First-principles data

Calculations on Os2Be2SiPH (space group P1) with r2SCAN yield a cell volume V of 71.61 Å³ and a number of formula units Z of 1. Calculations on MgCo4O5 (space group I-4) with MACE-MPA-0 (machine-learned potential) yield a unit cell volume (20 atoms) of 244.4 Å³.